With DFT (PBEsol), we obtain for tetragonal Fe4Rh5Zn (P4/mmm, #123) a cell volume V (10 atoms) of 130.6 Å³ and a volume per atom of 13.06 Å³.